| Crystal | Symmetry | Method | Result |
|---|---|---|---|
| tetragonal Na6CdO4 | P42/nmc, No. 137 | r²SCAN | cell volume V 315.9 Å³; number of formula units Z 2 |
| trigonal Ga2TeSe | P3m1, No. 156 | DFT-LDA | unit cell volume 211.4 Å³; number of formula units Z 2; volume per atom 26.43 Å³ |